Computed values

| Compound | Symmetry | Theory | Result |
|---|---|---|---|
| Al4SbP3 | P-43m | PET-OMAD-S (machine-learned potential) | unit-cell volume 179.1 Å³; number of formula units Z 1; volume per atom 22.38 Å³ |
| Sc4BiSb3Se4 | I4mm | r2SCAN | unit-cell volume (24 atoms) 593.0 Å³ |